monoclinic Co3FeB4 (Cm, #8) by LDA -> total magnetic moment per formula unit 0.37 μB
orthorhombic AlMnW8 (Cmmm, #65) by r²SCAN -> total magnetic moment 0.00 μB per formula unit
orthorhombic Ni2GeS4 (Pnma, #62) by r²SCAN+rVV10 -> total spin moment 0.00 μB per formula unit
tetragonal Fe8TmSi4 (I4/mmm, #139) by r²SCAN (remark: 4f moments left out) -> net moment 18.80 μB/formula unit
Ti2Ta (P-3m1) by GGA-PBE -> total spin moment 0.00 μB/formula unit
rhombohedral ZnMn2Y (R3m, #160) by PBEsol+SOC -> net magnetic moment 0.00 μB per formula unit
cubic BaRa3 (Pm-3m, #221) by GGA-PBE -> total spin moment per formula unit 0.00 μB
monoclinic Li4NaF5 (C2/m, #12) by GGA-PBE -> magnetic moment 0.00 μB per formula unit
Ti4CoPd (P4/mmm) by r²SCAN+SOC -> total magnetic moment 0.52 μB per formula unit
orthorhombic Ni2CoFe (Pmm2, #25) by LDA (VWN) (remark: another spin order may be lower) -> magnetic moment per formula unit 5.40 μB
orthorhombic TaFeS4 (Cmmm, #65) by GGA-PBE -> magnetic moment 0.00 μB/formula unit
YBiCoO6 (P312) by r²SCAN+U+rVV10 -> magnetic moment per formula unit 0.00 μB
triclinic Mo3Hg2I7Cl (P-1, #2) by r²SCAN+rVV10 -> total magnetic moment 0.00 μB/formula unit
orthorhombic FeCoLa2Sr2O8 (Cmmm, #65) by r²SCAN -> total spin moment 0.00 μB per formula unit
hexagonal Zn15V (P-6m2, #187) by r²SCAN -> M_tot 0.00 μB per formula unit
cubic titanium dibromide (Fm-3m, #225) by GGA-PBEsol (remark: another spin order may be lower) -> magnetic moment per formula unit 2.00 μB
NbRhP (Pnma) by r²SCAN -> magnetic moment 0.00 μB/formula unit
LiGdO2 (Pnma) by r²SCAN -> M_tot 0.00 μB per formula unit
tetragonal Fe4Ge3 (P-4m2, #115) by r²SCAN (remark: the magnetic order is undecided) -> net magnetic moment 10.54 μB/formula unit
tetragonal Pt6Co6WMoTi2 (I-42m, #121) by TM (remark: another spin order may be lower) -> total magnetic moment 6.82 μB per formula unit
tetragonal PdMnCo2 (P4/nmm, #129) by MS1 (remark: another spin order may be lower) -> total magnetic moment 5.98 μB per formula unit
orthorhombic In5Ac2Ba8SbO20 (Pmmm, #47) by r²SCAN -> total spin moment 0.00 μB per formula unit
monoclinic TiZr2In2S6 (C2/m, #12) by r²SCAN -> net magnetic moment 0.00 μB per formula unit
monoclinic MoWO6 (P21, #4) by r²SCAN+rVV10 -> total spin moment 0.00 μB per formula unit
trigonal MoMgKCl6 (P-31c, #163) by r²SCAN+U+rVV10 -> magnetic moment 3.00 μB/formula unit
monoclinic AlFe2 (C2/m, #12) by r²SCAN -> net moment 5.02 μB/formula unit
hexagonal NiCoFe6 (P-6m2, #187) by LDA (VWN) (remark: another spin order may be lower) -> magnetic moment 16.54 μB/formula unit
tetragonal AuLa2O2 (I4/mmm, #139) by r²SCAN+rVV10 -> net magnetic moment 0.00 μB per formula unit
tetragonal PuBa4O5 (I4, #79) by r²SCAN -> magnetic moment per formula unit 0.00 μB
tetragonal Na2SiTe3 (P42/mcm, #132) by r²SCAN -> total magnetic moment 0.00 μB per formula unit
Cu3FeS4 (P-43m) by r²SCAN -> total spin moment 3.00 μB/formula unit
rhombohedral Pt3Mg2O8 (R-3m, #166) by r²SCAN -> magnetic moment 0.00 μB per formula unit